Simulation summary

Q: What does r2SCAN give for Mg3Ir2In2 (P6_3/mmc, #194)?
A: The total magnetic moment is 0.00 μB/formula unit.

Q: What does r2SCAN give for Mg2ZnO3 (P-3m1, #164)?
A: The total magnetic moment is 0.00 μB/formula unit.

Q: What does r2SCAN give for vacancy-ordered double perovskite Cs2TeBr6 (Fm-3m)?
A: The total magnetic moment is 0.00 μB/formula unit.

Q: What does r2SCAN+U give for CuPdPt2O6 (Cmmm)?
A: The total magnetic moment is 0.00 μB/formula unit.

Task: estimate the r2SCAN+rVV10 result for BaGaBi2 (Cccm).
Answer: total magnetic moment 0.00 μB/formula unit

Task: estimate the r2SCAN+rVV10 result for Bi2Ge3Te6 (R-3m, #166).
Answer: total magnetic moment 0.00 μB/formula unit

Task: estimate the r2SCAN result for KPt2Bi (P6_3/mmc, #194).
Answer: total magnetic moment 0.00 μB/formula unit

Task: estimate the r2SCAN result for Tm3Pd8Sb4 (Fm-3m) (remark: 4f moments left out).
Answer: total magnetic moment 0.00 μB/formula unit